DFT results

## NiRh₂Ir [C2/m]
r²SCAN + spin-orbit coupling results
magnetic anisotropy constant K: 1.96 MJ/m³
magnetic anisotropy ΔE: 0.64 meV per magnetic atom